First-principles data

We ran PBEsol on KBa2O6Br [R-3, #148] and found that its extinction coefficient at 193 nm is 0.529 and its static refractive index n(0) averaged over directions is 1.976.